DFT results

orthorhombic ZnPt2Ca2 (Immm, #71) by PET-OMat-S (machine-learned potential) -> volume of the unit cell 214.6 Å³, number of atoms in the cell 10, volume per atom 21.46 Å³
cubic PrB12 (Fm-3m, #225) by r²SCAN -> volume of the unit cell (52 atoms) 438.4 Å³, volume per atom 8.430 Å³
rhombohedral AsSb2Te4 (R-3m, #166) by rev-vdW-DF2 -> volume of the unit cell (hexagonal axes, Z = 3) 640.5 Å³
PdAgZnAl (F-43m) by optB88-vdW -> volume of the unit cell (Z = 4) 248.1 Å³
orthorhombic Ti4SrBa5O14 (Amm2, #38) by r²SCAN -> volume of the unit cell 675.2 Å³, number of atoms in the cell 48
hexagonal Sn3Cu2Sc (P6/mmm, #191) by LDA -> volume of the unit cell 125.0 Å³, number of formula units Z 1
tetragonal MoZn2SrN4 (I-42m, #121) by r²SCAN -> volume of the unit cell (Z = 2) 215.0 Å³, volume per atom 13.44 Å³
half-Heusler FeTaSb by WC -> volume of the unit cell (12 atoms) 206.7 Å³
triclinic Sn2NpNaCl8 (P-1, #2) by r²SCAN+rVV10 -> volume of the unit cell (Z = 1) 345.5 Å³
tetragonal FeLaGe3 (I4mm, #107) by mBEEF -> volume of the unit cell (10 atoms) 182.2 Å³
monoclinic Sb2Se3 (C2/m, #12) by rev-vdW-DF2 -> volume of the unit cell (Z = 4) 543.4 Å³, volume per atom 27.17 Å³
monoclinic HfO2 by revPBE -> volume of the unit cell 142.3 Å³, number of atoms in the cell 12
cubic Fe4MoZr (F-43m, #216) by r²SCAN -> volume of the unit cell (Z = 4) 336.0 Å³, volume per atom 14.00 Å³
mixed-valence perovskite AuCsCl3 by GGA-PBE -> volume of the unit cell (Z = 4) 657.8 Å³, volume per atom 32.89 Å³
perovskite CaCsH3 (Pm-3m, #221) by GGA-PBEsol -> volume of the unit cell 93.44 Å³, number of formula units Z 1
Lu2HgSe2S2 (C2/m) by r²SCAN+rVV10 -> volume of the unit cell 356.4 Å³, number of formula units Z 2
CaNdCoO4 (I4mm) by r²SCAN+U -> volume of the unit cell (14 atoms) 165.2 Å³
monoclinic V3ZnO6 (Pc, #7) by r²SCAN+U -> volume of the unit cell 203.0 Å³, number of formula units Z 2, volume per atom 10.15 Å³
CrMoCN (P-3m1) by PET-OMat-S (machine-learned potential) -> volume of the unit cell (8 atoms) 73.42 Å³
Pt2ZrGeN4 (Cm) by GGA-PBEsol -> volume of the unit cell (16 atoms) 215.1 Å³
monoclinic ZnCu2SiSSe3 (Cm, #8) by r²SCAN -> volume of the unit cell 324.2 Å³, number of formula units Z 2, volume per atom 20.26 Å³
α-Sn by revPBE -> volume of the unit cell (8 atoms) 301.0 Å³
rhombohedral Sc3GaN4 (R-3m, #166) by GGA-PBEsol -> volume of the unit cell (hexagonal axes, 24 atoms) 257.8 Å³, volume per atom 10.74 Å³
Sc2O3 (P-3m1) by MACE-MPA-0 (machine-learned potential) -> volume of the unit cell 56.28 Å³, number of formula units Z 1
orthorhombic TiBa2O3H (Immm, #71) by r²SCAN -> volume of the unit cell (Z = 2) 213.6 Å³
trigonal Zn5Cd3S4Se4 (P3m1, #156) by GGA-PBEsol -> volume of the unit cell 364.0 Å³, number of formula units Z 1
monoclinic ZrSnBr6 (C2/m, #12) by vdW-DF -> volume of the unit cell (16 atoms) 586.7 Å³
monoclinic ZnCuIr (C2/m, #12) by r²SCAN -> volume of the unit cell 157.4 Å³, number of atoms in the cell 12
zincblende AlP (F-43m, #216) by r²SCAN+rVV10 -> volume of the unit cell (8 atoms) 163.7 Å³, volume per atom 20.46 Å³
rhombohedral BeHgS2 (R3m, #160) by GGA-PBEsol -> volume of the unit cell (hexagonal axes, 12 atoms) 231.3 Å³
rhombohedral GaInBi2O6 (R3, #146) by GGA-PBEsol -> volume of the unit cell (hexagonal axes) 411.9 Å³, number of atoms in the cell 30, volume per atom 13.73 Å³
hexagonal B2NP (P-6m2, #187) by LDA+SOC -> volume of the unit cell 47.37 Å³, number of atoms in the cell 4